r2SCAN+SOC run on tetragonal WIr2In(110) surface [P4/mmm], 8.1 Å slab finished: calculated band gap = 0.00 eV
r2SCAN+rVV10 run on La3MgBi5 [P63/mcm] finished: calculated band gap = 0.00 eV
HSE06 hybrid DFT run on α-Bi2O3, [100] axis strained uniaxially by +2% finished: calculated band gap = 3.23 eV; vs measured: unstrained Bi2O3 (α, monoclinic, P21/c): band gap 2.8 eV
HSE06 hybrid DFT run on tetragonal Sr5TeSe4 [I4/m] finished: calculated band gap = 2.89 eV